Computed values

crystal & symmetry & theory & formation energy [eV atom⁻¹] \\
\hline
Ga$_{2}$Se$_{5}$ (gallium selenide) & C2/m & r2SCAN+D4 & -0.5 \\